{"formula": "K2ZnGeTe4", "sg": "I-42m", "xc": "r²SCAN+rVV10", "absolute value of the nuclear quadrupole coupling constant of zinc [MHz]": 2.89, "highest nuclear quadrupole resonance frequency of zinc [MHz]": 0.866, "germanium electric field gradient (Vzz) [×10²¹ V/m²]": -0.70, "Ge-site field-gradient asymmetry parameter": 0.00, "absolute value of the nuclear quadrupole coupling constant of germanium [MHz]": 3.33, "highest nuclear quadrupole resonance frequency of germanium [MHz]": 0.555}
{"formula": "SrIr4In2Ge4", "sg": "I-42m", "xc": "r2SCAN meta-GGA", "absolute value of the nuclear quadrupole coupling constant of indium [MHz]": 425, "highest nuclear quadrupole resonance frequency of indium [MHz]": 69.2, "germanium electric field gradient (Vzz) [×10²¹ V/m²]": -18.9, "Ge-site field-gradient asymmetry parameter": 0.11, "absolute value of the nuclear quadrupole coupling constant of germanium [MHz]": 89.6, "highest nuclear quadrupole resonance frequency of germanium [MHz]": 14.9}
{"formula": "LaMn6Sn4Ge2", "sg": "P6/mmm", "xc": "r2SCAN meta-GGA", "absolute value of the nuclear quadrupole coupling constant of manganese [MHz]": 20.7, "highest nuclear quadrupole resonance frequency of manganese [MHz]": 6.18, "germanium electric field gradient (Vzz) [×10²¹ V/m²]": -4.74, "Ge-site field-gradient asymmetry parameter": 0.00, "absolute value of the nuclear quadrupole coupling constant of germanium [MHz]": 22.5, "highest nuclear quadrupole resonance frequency of germanium [MHz]": 3.74}
{"formula": "CsPtS2", "sg": "Cmcm", "xc": "r²SCAN+rVV10", "absolute value of the nuclear quadrupole coupling constant of sulfur [MHz]": 6.40, "highest nuclear quadrupole resonance frequency of sulfur [MHz]": 3.20}
{"formula": "CuPt-ordered In2SbAs", "sg": "R3m", "xc": "r²SCAN+rVV10", "absolute value of the nuclear quadrupole coupling constant of arsenic [MHz]": 22.2, "highest nuclear quadrupole resonance frequency of arsenic [MHz]": 11.1}
{"formula": "Ca2Rh5InB2", "sg": "P4/mbm", "xc": "r2SCAN meta-GGA", "absolute value of the nuclear quadrupole coupling constant of indium [MHz]": 145, "highest nuclear quadrupole resonance frequency of indium [MHz]": 24.2, "boron electric field gradient (Vzz) [×10²¹ V/m²]": 0.33, "B-site field-gradient asymmetry parameter": 0.58, "absolute value of the nuclear quadrupole coupling constant of boron [MHz]": 0.323, "highest nuclear quadrupole resonance frequency of boron [MHz]": 0.170}
{"formula": "Hf3Mo2Ga3", "sg": "P63/mcm", "xc": "r2SCAN meta-GGA", "absolute value of the nuclear quadrupole coupling constant of molybdenum [MHz]": 4.05, "highest nuclear quadrupole resonance frequency of molybdenum [MHz]": 1.22, "gallium electric field gradient (Vzz) [×10²¹ V/m²]": 5.64, "Ga-site field-gradient asymmetry parameter": 0.41, "absolute value of the nuclear quadrupole coupling constant of gallium [MHz]": 23.3, "highest nuclear quadrupole resonance frequency of gallium [MHz]": 12.0}
{"formula": "NiRh4Ge2", "sg": "R-3m", "xc": "r2SCAN meta-GGA", "absolute value of the nuclear quadrupole coupling constant of germanium [MHz]": 0.811, "highest nuclear quadrupole resonance frequency of germanium [MHz]": 0.135}
{"formula": "CaCrO3", "sg": "P-1", "xc": "r²SCAN+U", "absolute value of the nuclear quadrupole coupling constant of chromium [MHz]": 20.5, "highest nuclear quadrupole resonance frequency of chromium [MHz]": 11.2}
{"formula": "Cs2BeSiS4", "sg": "Fddd", "xc": "r²SCAN+rVV10", "absolute value of the nuclear quadrupole coupling constant of sulfur [MHz]": 15.5, "highest nuclear quadrupole resonance frequency of sulfur [MHz]": 8.14}
{"formula": "CrMn2Rh9", "sg": "P4/mmm", "xc": "r2SCAN meta-GGA", "absolute value of the nuclear quadrupole coupling constant of manganese [MHz]": 5.86, "highest nuclear quadrupole resonance frequency of manganese [MHz]": 1.76}
{"formula": "KAc2NbO6", "sg": "C2/m", "xc": "r2SCAN meta-GGA", "absolute value of the nuclear quadrupole coupling constant of niobium [MHz]": 72.0, "highest nuclear quadrupole resonance frequency of niobium [MHz]": 12.0}
{"formula": "MnScInBr6", "sg": "P312", "xc": "r²SCAN+U+rVV10", "absolute value of the nuclear quadrupole coupling constant of scandium [MHz]": 0.764, "highest nuclear quadrupole resonance frequency of scandium [MHz]": 0.164, "indium electric field gradient (Vzz) [×10²¹ V/m²]": -1.12, "In-site field-gradient asymmetry parameter": 0.00, "absolute value of the nuclear quadrupole coupling constant of indium [MHz]": 20.9, "highest nuclear quadrupole resonance frequency of indium [MHz]": 3.48}
{"formula": "In2AlCrS6", "sg": "C2/c", "xc": "r2SCAN meta-GGA", "absolute value of the nuclear quadrupole coupling constant of aluminum [MHz]": 4.25, "highest nuclear quadrupole resonance frequency of aluminum [MHz]": 1.27, "chromium electric field gradient (Vzz) [×10²¹ V/m²]": 1.75, "Cr-site field-gradient asymmetry parameter": 0.18, "absolute value of the nuclear quadrupole coupling constant of chromium [MHz]": 6.35, "highest nuclear quadrupole resonance frequency of chromium [MHz]": 3.19}
{"formula": "Sr2Mg4Sn3Ge", "sg": "P-4m2", "xc": "r2SCAN meta-GGA", "absolute value of the nuclear quadrupole coupling constant of germanium [MHz]": 70.5, "highest nuclear quadrupole resonance frequency of germanium [MHz]": 11.7}
{"formula": "CoIr6Zn", "sg": "C2/m", "xc": "r2SCAN meta-GGA", "absolute value of the nuclear quadrupole coupling constant of zinc [MHz]": 0.592, "highest nuclear quadrupole resonance frequency of zinc [MHz]": 0.174}